## Sc₂GaSn₃ (I4₁/amd)
r2SCAN meta-GGA results
ρλ figure of merit along the worst transport axis: 37.7 ×10⁻¹⁶ Ω m²

## Ni₂ZnGa (P4/mmm)
r2SCAN meta-GGA results
closest Ni–Ga contact distance: 2.49 Å
closest Ni–Zn contact distance: 2.49 Å

## YTiP (I4/mmm)
r2SCAN meta-GGA results
V/N: 19 Å^3/atom

## LiCaCoH6 (F-43m)
HSE06+BSE results
BSE refractive index at 589 nm: 2.048